compound; symmetry; method; remark; result
LiTiIrSn; F-43m, no. 216; mBEEF; -; calculated band gap E_g 1.21 eV
P63/mmc Cd (0001)/I-42d AgInS2 (103) interface; -; r2SCAN+rVV10; this method failed a lab check: work of separation; work per unit area to separate the interface into two free surfaces 0.854 J m⁻²